Computed values

La3NbO7 [Pnma]
functional: r2SCAN
La a-axis RMS displacement at 298 K: 0.072 Å
La rms displacement from equilibrium along b, ⟨u_b²⟩^(1/2), at 298 K: 0.073 Å
√⟨u_c²⟩ of La at 298 K: 0.093 Å
Nb a-axis RMS displacement at 298 K: 0.060 Å
Nb rms displacement from equilibrium along b, ⟨u_b²⟩^(1/2), at 298 K: 0.062 Å
√⟨u_c²⟩ of Nb at 298 K: 0.082 Å

monoclinic NdTm₃S₆ [#11]
functional: r2SCAN
Nd a-axis RMS displacement at 298 K: 0.081 Å
Nd rms displacement from equilibrium along b, ⟨u_b²⟩^(1/2), at 298 K: 0.074 Å
√⟨u_c²⟩ of Nd at 298 K: 0.082 Å
Tm a-axis RMS displacement at 298 K: 0.087 Å
Tm rms displacement from equilibrium along b, ⟨u_b²⟩^(1/2), at 298 K: 0.081 Å
√⟨u_c²⟩ of Tm at 298 K: 0.083 Å

Ca2PtRhO6 [C2/m]
functional: r2SCAN
Ca a-axis RMS displacement at 298 K: 0.075 Å
Ca rms displacement from equilibrium along b, ⟨u_b²⟩^(1/2), at 298 K: 0.068 Å
√⟨u_c²⟩ of Ca at 298 K: 0.078 Å
Pt a-axis RMS displacement at 298 K: 0.052 Å
Pt rms displacement from equilibrium along b, ⟨u_b²⟩^(1/2), at 298 K: 0.046 Å
√⟨u_c²⟩ of Pt at 298 K: 0.050 Å

AgGaSnS4 [I-4]
functional: r2SCAN+rVV10
√⟨u_c²⟩ of Ag at 298 K: 0.160 Å
root mean square atomic displacement (Ag, ⊥ c, 298 K): 0.161 Å
√⟨u_c²⟩ of Ga at 298 K: 0.110 Å
root mean square atomic displacement (Ga, ⊥ c, 298 K): 0.122 Å
√⟨u_c²⟩ of Sn at 298 K: 0.112 Å
root mean square atomic displacement (Sn, ⊥ c, 298 K): 0.107 Å

trigonal YScCF₂ [#156]
functional: r2SCAN
√⟨u_c²⟩ of Y at 298 K: 0.075 Å
root mean square atomic displacement (Y, ⊥ c, 298 K): 0.061 Å
√⟨u_c²⟩ of Sc at 298 K: 0.073 Å
root mean square atomic displacement (Sc, ⊥ c, 298 K): 0.077 Å
√⟨u_c²⟩ of C at 298 K: 0.082 Å
root mean square atomic displacement (C, ⊥ c, 298 K): 0.071 Å

orthorhombic CsGdZnTe₃ [#63]
functional: r2SCAN+rVV10
Zn a-axis RMS displacement at 298 K: 0.132 Å
Zn rms displacement from equilibrium along b, ⟨u_b²⟩^(1/2), at 298 K: 0.149 Å
√⟨u_c²⟩ of Zn at 298 K: 0.120 Å
Te a-axis RMS displacement at 298 K: 0.112 Å
Te rms displacement from equilibrium along b, ⟨u_b²⟩^(1/2), at 298 K: 0.124 Å
√⟨u_c²⟩ of Te at 298 K: 0.115 Å

orthorhombic Tb(SeO₃)Cl [#62]
functional: r2SCAN
Tb a-axis RMS displacement at 298 K: 0.103 Å
Tb rms displacement from equilibrium along b, ⟨u_b²⟩^(1/2), at 298 K: 0.080 Å
√⟨u_c²⟩ of Tb at 298 K: 0.085 Å
Se a-axis RMS displacement at 298 K: 0.099 Å
Se rms displacement from equilibrium along b, ⟨u_b²⟩^(1/2), at 298 K: 0.098 Å
√⟨u_c²⟩ of Se at 298 K: 0.101 Å

tetragonal Sr₃AlHO₄ [#140]
functional: r2SCAN
√⟨u_c²⟩ of H at 298 K: 0.190 Å
root mean square atomic displacement (H, ⊥ c, 298 K): 0.139 Å

monoclinic Ba₃Co₂RuO₉ [#8]
functional: r2SCAN+U
Ba a-axis RMS displacement at 298 K: 0.078 Å
Ba rms displacement from equilibrium along b, ⟨u_b²⟩^(1/2), at 298 K: 0.078 Å
√⟨u_c²⟩ of Ba at 298 K: 0.095 Å
Co a-axis RMS displacement at 298 K: 0.062 Å
Co rms displacement from equilibrium along b, ⟨u_b²⟩^(1/2), at 298 K: 0.062 Å
√⟨u_c²⟩ of Co at 298 K: 0.059 Å